compound	space group	theory	remark	magnetic moment [μB per formula unit]
rhombohedral F15GdTi3	R3m, #160	PBE+U	another spin order may be lower	6.99